Computed values

GGA-PBEsol run on Hf2AuN in P63/mmc finished: calculated electronic band gap = 0.00 eV